Computed values

hybrid DFT (HSE06) gives Pb2Se3S (R-3m) an energy of mixing from PbS2 and PbSe2 in the Fd-3m structure of 0.907 meV/atom.